## ScPtCuAu (I-4m2)
r2SCAN results
5d-projected electron count per Au site in the occupied bands: 9.6
mean energy of the filled gold 5d states measured from the Fermi level: -5.49 eV

## C₁₂H₈Cl₂N₂O₅ (P1̄)
r2SCAN+rVV10 results
2p-projected electron count per C site in the occupied bands: 2.6
centre of gravity of the occupied C 2p states with respect to the top of the valence band: -5.50 eV
1s-projected electron count per H site in the occupied bands: 0.6
centre of gravity of the occupied H 1s states with respect to the top of the valence band: -6.64 eV
2p-projected electron count per O site in the occupied bands: 4.5
centre of gravity of the occupied O 2p states with respect to the top of the valence band: -4.44 eV

## Ag₄Al₃MgSr₂ (P4̄m2)
r2SCAN results
4d-projected electron count per Ag site in the occupied bands: 9.8
mean energy of the filled silver 4d states measured from the Fermi level: -5.39 eV
3p-projected electron count per Al site in the occupied bands: 2.8
mean energy of the filled aluminum 3p states measured from the Fermi level: -2.15 eV

## MoS₄Se₄W₃ (P3m1)
r2SCAN+rVV10 results
5d-projected electron count per W site in the occupied bands: 4.9
centre of gravity of the occupied W 5d states with respect to the top of the valence band: -3.71 eV
4d-projected electron count per Mo site in the occupied bands: 5.3
centre of gravity of the occupied Mo 4d states with respect to the top of the valence band: -2.97 eV
4p-projected electron count per Se site in the occupied bands: 4.2
centre of gravity of the occupied Se 4p states with respect to the top of the valence band: -3.55 eV

## AlCu₆Si (Pmm2)
r2SCAN results
3d-projected electron count per Cu site in the occupied bands: 9.7
mean energy of the filled copper 3d states measured from the Fermi level: -3.60 eV
3p-projected electron count per Al site in the occupied bands: 2.9
mean energy of the filled aluminum 3p states measured from the Fermi level: -4.03 eV
3p-projected electron count per Si site in the occupied bands: 3.4
mean energy of the filled silicon 3p states measured from the Fermi level: -4.52 eV

## Au₂Pd₅Ti (I4/mmm)
r2SCAN results
3d-projected electron count per Ti site in the occupied bands: 2.6
mean energy of the filled titanium 3d states measured from the Fermi level: -2.75 eV
4d-projected electron count per Pd site in the occupied bands: 9.3
mean energy of the filled palladium 4d states measured from the Fermi level: -2.95 eV
5d-projected electron count per Au site in the occupied bands: 9.7
mean energy of the filled gold 5d states measured from the Fermi level: -4.27 eV

## Cs3CuTeS9 (Cmce)
r2SCAN+rVV10 results
5p-projected electron count per Te site in the occupied bands: 3.3
3p-projected electron count per S site in the occupied bands: 4.5
centre of gravity of the occupied S 3p states with respect to the top of the valence band: -3.40 eV

## Cu₆Se₈TaV (P4̄m2)
r2SCAN results
3d-projected electron count per Cu site in the occupied bands: 9.7
centre of gravity of the occupied Cu 3d states with respect to the top of the valence band: -2.35 eV
5d-projected electron count per Ta site in the occupied bands: 4.0
3d-projected electron count per V site in the occupied bands: 3.9
centre of gravity of the occupied V 3d states with respect to the top of the valence band: -2.43 eV
4p-projected electron count per Se site in the occupied bands: 4.6

## Au₂Rh₂Y₅ (Cmce)
r2SCAN results
4d-projected electron count per Y site in the occupied bands: 2.0
mean energy of the filled yttrium 4d states measured from the Fermi level: -2.22 eV
4d-projected electron count per Rh site in the occupied bands: 8.5
mean energy of the filled rhodium 4d states measured from the Fermi level: -2.53 eV
5d-projected electron count per Au site in the occupied bands: 9.6
mean energy of the filled gold 5d states measured from the Fermi level: -5.12 eV

## F₆Na₂PbSn (R3)
r2SCAN results
5p-projected electron count per Sn site in the occupied bands: 0.9
centre of gravity of the occupied Sn 5p states with respect to the top of the valence band: -3.09 eV
2p-projected electron count per F site in the occupied bands: 5.7
centre of gravity of the occupied F 2p states with respect to the top of the valence band: -3.25 eV

## Pd₂RhTe₂ (Ibam)
r2SCAN results
5p-projected electron count per Te site in the occupied bands: 4.0
mean energy of the filled tellurium 5p states measured from the Fermi level: -4.55 eV

## RhTaTi₂ (P4/mmm)
r2SCAN results
3d-projected electron count per Ti site in the occupied bands: 2.8
mean energy of the filled titanium 3d states measured from the Fermi level: -1.84 eV
5d-projected electron count per Ta site in the occupied bands: 4.1
mean energy of the filled tantalum 5d states measured from the Fermi level: -1.77 eV
4d-projected electron count per Rh site in the occupied bands: 8.3
mean energy of the filled rhodium 4d states measured from the Fermi level: -3.33 eV

## K2LiPdF6 (I4/mmm)
r2SCAN results
3p-projected electron count per K site in the occupied bands: 6.0
centre of gravity of the occupied K 3p states with respect to the top of the valence band: -11.58 eV
4d-projected electron count per Pd site in the occupied bands: 7.9
centre of gravity of the occupied Pd 4d states with respect to the top of the valence band: -3.22 eV
2p-projected electron count per F site in the occupied bands: 5.7
centre of gravity of the occupied F 2p states with respect to the top of the valence band: -3.66 eV

## GdLa₂Mg₃PtRh₂ (Amm2)
r2SCAN results
4f-projected electron count per Gd site in the occupied bands: 7.0
mean energy of the filled gadolinium 4f states measured from the Fermi level: -5.44 eV
4d-projected electron count per Rh site in the occupied bands: 8.5
mean energy of the filled rhodium 4d states measured from the Fermi level: -2.29 eV
5d-projected electron count per Pt site in the occupied bands: 9.3
mean energy of the filled platinum 5d states measured from the Fermi level: -3.49 eV

## LaMg₈Zn₄ (I4/mmm)
r2SCAN results
5d-projected electron count per La site in the occupied bands: 3.4
mean energy of the filled lanthanum 5d states measured from the Fermi level: -1.40 eV
4f-projected electron count per La site in the occupied bands: 0.1
mean energy of the filled lanthanum 4f states measured from the Fermi level: -1.01 eV
3d-projected electron count per Zn site in the occupied bands: 10
mean energy of the filled zinc 3d states measured from the Fermi level: -7.48 eV

## Ba₉La₃Mg₅Nb₇O₃₆ (Pmm2)
r2SCAN results
5p-projected electron count per Ba site in the occupied bands: 5.9
centre of gravity of the occupied Ba 5p states with respect to the top of the valence band: -10.35 eV
5d-projected electron count per La site in the occupied bands: 1.1
centre of gravity of the occupied La 5d states with respect to the top of the valence band: -2.42 eV
4f-projected electron count per La site in the occupied bands: 0.2
centre of gravity of the occupied La 4f states with respect to the top of the valence band: -1.51 eV

## AgMgTe₃Y (P2₁/m)
r2SCAN+rVV10 results
4d-projected electron count per Ag site in the occupied bands: 9.9
centre of gravity of the occupied Ag 4d states with respect to the top of the valence band: -4.56 eV
4d-projected electron count per Y site in the occupied bands: 1.9
5s-projected electron count per Te site in the occupied bands: 1.8
centre of gravity of the occupied Te 5s states with respect to the top of the valence band: -10.96 eV
5p-projected electron count per Te site in the occupied bands: 4.8

## Co₂GaW (P4/mmm)
r2SCAN results
3d-projected electron count per Co site in the occupied bands: 7.8
mean energy of the filled cobalt 3d states measured from the Fermi level: -2.65 eV
5d-projected electron count per W site in the occupied bands: 5.0
mean energy of the filled tungsten 5d states measured from the Fermi level: -3.25 eV
4s-projected electron count per Ga site in the occupied bands: 1.1
mean energy of the filled gallium 4s states measured from the Fermi level: -8.03 eV

## CaSn₅Te₆ (C2/m)
r2SCAN+rVV10 results
5s-projected electron count per Sn site in the occupied bands: 1.9
centre of gravity of the occupied Sn 5s states with respect to the top of the valence band: -6.38 eV
5p-projected electron count per Sn site in the occupied bands: 1.9
5s-projected electron count per Te site in the occupied bands: 1.8
centre of gravity of the occupied Te 5s states with respect to the top of the valence band: -11.53 eV
5p-projected electron count per Te site in the occupied bands: 4.5

## Cl₃La₃O₆Re (P6₃/m)
r2SCAN results
5d-projected electron count per La site in the occupied bands: 1.1
centre of gravity of the occupied La 5d states with respect to the top of the valence band: -4.58 eV
4f-projected electron count per La site in the occupied bands: 0.2
centre of gravity of the occupied La 4f states with respect to the top of the valence band: -3.57 eV
5d-projected electron count per Re site in the occupied bands: 4.0
centre of gravity of the occupied Re 5d states with respect to the top of the valence band: -5.95 eV

## CaIrSn2 (Cmcm)
r2SCAN results
5d-projected electron count per Ir site in the occupied bands: 8.3
mean energy of the filled iridium 5d states measured from the Fermi level: -2.69 eV
5s-projected electron count per Sn site in the occupied bands: 1.5
mean energy of the filled tin 5s states measured from the Fermi level: -7.79 eV
5p-projected electron count per Sn site in the occupied bands: 2.9
mean energy of the filled tin 5p states measured from the Fermi level: -3.30 eV

## C₁₂H₁₆N₄O₆S (P2₁)
r2SCAN+rVV10 results
2p-projected electron count per C site in the occupied bands: 2.5
centre of gravity of the occupied C 2p states with respect to the top of the valence band: -5.84 eV
1s-projected electron count per H site in the occupied bands: 0.6
centre of gravity of the occupied H 1s states with respect to the top of the valence band: -6.01 eV
2p-projected electron count per O site in the occupied bands: 4.7
centre of gravity of the occupied O 2p states with respect to the top of the valence band: -4.03 eV

## HO₆Ti₂V (P2₁/c)
r2SCAN+U results
3d-projected electron count per Ti site in the occupied bands: 1.9
centre of gravity of the occupied Ti 3d states with respect to the top of the valence band: -4.90 eV
3d-projected electron count per V site in the occupied bands: 3.1
centre of gravity of the occupied V 3d states with respect to the top of the valence band: -2.20 eV
2p-projected electron count per O site in the occupied bands: 4.9
centre of gravity of the occupied O 2p states with respect to the top of the valence band: -4.24 eV

## Br₈S₉Ta₄ (I4mm)
r2SCAN+rVV10 results
5d-projected electron count per Ta site in the occupied bands: 3.7
3p-projected electron count per S site in the occupied bands: 4.2
4p-projected electron count per Br site in the occupied bands: 5.3
centre of gravity of the occupied Br 4p states with respect to the top of the valence band: -2.33 eV